Calculated properties

Crystal, Symmetry, Theory, Result
CuMg4V2O10 (copper magnesium vanadium oxide), P1, HSE06, calculated smallest direct gap 3.01 eV; mass density 3.75 g/cm^3
Li4MnF7 (lithium manganese fluoride), P-1, r²SCAN+U, net spin moment 0.00 μB/atom